{"formula": "trigonal NaCmF4", "sg": "P3, trigonal", "xc": "r²SCAN", "total magnetic moment [μB per formula unit]": 2.33, "μ_0M_s [T]": 0.35}
{"formula": "monoclinic CrCmO4Cl", "sg": "C2/m, monoclinic", "xc": "r²SCAN", "total magnetic moment [μB per formula unit]": 0.00}
{"formula": "BaCmSi4N7", "sg": "P63mc", "xc": "r²SCAN", "total magnetic moment [μB per formula unit]": 0.00}